C17H14CoN2O4 in P-1
functional: HSE06
calculated Eg: 3.22 eV